Simulation summary

We ran r2SCAN+rVV10 on interstitial He in Ba2Zn2P3 in C2/m and found that its binding energy of a single interstitial He atom is -0.52 eV, its volume occupied by a single inserted He atom is 4.0 Å3 and its total magnetic moment of the cell with one extra He atom relative to the pristine cell is 0.00 μB.
We ran r2SCAN+rVV10 on RbMnScSe3 in Cmcm and found that its number of electrons in occupied 4p states per Rb atom is 6.0, its rubidium 4p band centre (filled states only, valence band top at zero) is -10.67 eV, its number of electrons in occupied 3d states per Mn atom is 5.4, its manganese 3d band centre (filled states only, valence band top at zero) is -2.44 eV, its number of electrons in occupied 3d states per Sc atom is 1.6 and its number of electrons in occupied 4p states per Se atom is 4.9.
When orthorhombic CuRbS3Th in Cmcm is calculated with DFT-HSE06, the theoretical minimum direct energy gap is 2.99 eV, the theoretical band-gap energy (incl. SOC) is 2.99 eV and the theoretical smallest direct gap including spin–orbit coupling (SOC) is 2.99 eV.
When orthorhombic PSb2Ti4 in Pbam is calculated with DFT-r2SCAN, the Ti 3d contribution to N(EF) in states per eV per Ti atom is 1.25, the Sb 5s contribution to N(EF) in states per eV per Sb atom is 0.005, the Sb 5p contribution to N(EF) in states per eV per Sb atom is 0.083 and the P 3p contribution to N(EF) in states per eV per P atom is 0.058.
We ran r2SCAN with HSE06 band edges on Va(S) in orthorhombic CdS2Zn in Pna21 (lattice site 4a (0.1 0.14 0.61), growth environment most favourable for its incorporation) (remark: further charges may be stable) and found that its formation energy in the +2 charge state with the Fermi level at the valence band maximum is -1.13 eV, its formation energy in the +1 charge state with the Fermi level at the valence band maximum is 0.62 eV and its formation energy in the 0 charge state with the Fermi level at the valence band maximum is 1.65 eV.
We ran DFT-r2SCAN on orthorhombic CoSi2Y in Cmcm and found that its vibrational free energy F_vib at T = 50 K is 43 meV/atom, its vibrational free energy F_vib at T = 100 K is 41 meV/atom, its vibrational free energy F_vib at T = 200 K is 28 meV/atom, its vibrational free energy F_vib at T = 298 K is 5 meV/atom, its vibrational free energy F_vib at T = 600 K is -105 meV/atom and its vibrational free energy F_vib at T = 1000 K is -310 meV/atom.
When LiLaMg11 in C2/m is calculated with DFT-r2SCAN, the interband contribution to ε2 at 0.5 eV is 101, the interband contribution to ε2 at 0.75 eV is 68, the interband contribution to ε2 at 1 eV is 50, the interband contribution to ε2 at 1.25 eV is 48, the interband contribution to ε2 at 1.5 eV is 38 and the interband contribution to ε2 at 2 eV is 16.
When tetragonal GeSi3Sr2Zn4 in P-4m2 is calculated with DFT-r2SCAN, the incompressibility is 70 GPa.
We ran r2SCAN+rVV10 on rhombohedral Gd6O12W in R-3 and found that its density is 8.27 g cm⁻³, its ΔE vs. competing phases is -29 meV/atom and its atomisation energy per atom is 7.16 eV/atom.
We ran DFT-r2SCAN on cubic LuPoRh in F-43m and found that its average QTAIM atomic volume of Lu is 15.8 Å3, its average QTAIM atomic volume of Rh is 23.3 Å3 and its average QTAIM atomic volume of Po is 31.3 Å3.
When tetragonal Ge3MoNb4 in I4/mcm is calculated with DFT-r2SCAN, the unit cell dimension a is 10.12 angstrom, the length of lattice vector c is 5.096 angstrom, the density is 8.729 g cm⁻³ and the mean nearest-neighbour (NN) spacing is 2.647 angstrom.
We ran r2SCAN+rVV10 on tetragonal cadmium tin phosphide (101) on a hexagonal silicon nitride (11-20) substrate and found that its work of separation (WoS) is 1.76 J/m^2, its smallest cross-interface atomic separation is 1.74 angstrom and its dipole-induced potential shift at the interface is -3.19 eV.